Within r²SCAN, NaInS2 (space group C2, #5) is found to have a conventional cell volume of 184.1 Å³ and a number of atoms in the cell of 8.

Y3SiN (space group Pm-3m, #221) was studied in N12, where its conventional cell volume equals 98.20 Å³ and its number of formula units Z equals 1.

Within GGA-PBEsol, La2TiRuO6 (space group P4/mmm, #123) is found to have a conventional cell volume (Z = 1) of 120.2 Å³.

Ga3InAs4 (space group Cm, #8) was studied in GGA-PBE, where its conventional cell volume equals 402.3 Å³, its number of atoms in the cell equals 16 and its volume per atom equals 25.14 Å³.